First-principles data

With SevenNet-0 (machine-learned potential), we obtain for RuNiMo (P-6m2) a lowest q = 0 optical phonon frequency ν_opt (minus sign if imaginary) of -81.91 cm-1.

Calculations on Pt2Zr (Immm) with PET-MAD-S 1.6 (machine-learned potential) yield a lowest q = 0 optical phonon frequency ν_opt (minus sign if imaginary) of 73.53 cm-1.